With r2SCAN+rVV10, we obtain for monolayer BiOCl on TaSe2 an unrelaxed work of separation W_sep of 0.228 J/m2, a vertical distance between the monolayer and the surface of 3.30 Å and a work function Φ of the contact of 5.59 eV.
With r2SCAN+rVV10, we obtain for monolayer Sb2Te3 on Tl(0001) an unrelaxed work of separation W_sep of 0.518 J/m2, a vertical distance between the monolayer and the surface of 3.00 Å and a work function Φ of the contact of 3.63 eV.
With r2SCAN+rVV10, we obtain for monolayer PbI2 on Pd(110) (remark: the sheet didn't stay whole) an unrelaxed work of separation W_sep of 1.375 J/m2, a vertical distance between the monolayer and the surface of 2.105 Å, a work function Φ of the contact of 4.830 eV and a vacuum level change (sheet-covered minus bare surface) of -0.122 eV.
Calculations on 1L-arsenene contacted by Pt(100) with r2SCAN+rVV10 (remark: the sheet didn't stay whole) yield an unrelaxed work of separation W_sep of 2.26 J/m2, a vertical distance between the monolayer and the surface of 2.13 Å, a work function Φ of the contact of 5.82 eV and a vacuum level change (sheet-covered minus bare surface) of -1.12 eV.
Calculations on 1L-SnO contacted by NbS₂ with r2SCAN+rVV10 yield an unrelaxed work of separation W_sep of 0.279 J/m2, a vertical distance between the monolayer and the surface of 3.32 Å, a work function Φ of the contact of 6.30 eV and a vacuum level change (sheet-covered minus bare surface) of -0.925 eV.
With r2SCAN+rVV10, we obtain for monolayer GaS on Co(0001) an unrelaxed work of separation W_sep of 0.858 J/m2, a vertical distance between the monolayer and the surface of 2.26 Å, a work function Φ of the contact of 5.09 eV and a vacuum level change (sheet-covered minus bare surface) of -0.920 eV.
Calculations on 1L-MoTe₂ contacted by Ni(111) with r2SCAN+rVV10 yield an unrelaxed work of separation W_sep of 1.33 J/m2, a vertical distance between the monolayer and the surface of 2.39 Å, a work function Φ of the contact of 5.01 eV and a vacuum level change (sheet-covered minus bare surface) of -0.683 eV.
With r2SCAN+rVV10, we obtain for 1L-SnS₂ contacted by Bi(0001) an unrelaxed work of separation W_sep of 0.314 J/m2, a vertical distance between the monolayer and the surface of 3.171 Å, a work function Φ of the contact of 3.991 eV and a vacuum level change (sheet-covered minus bare surface) of 1.142 eV.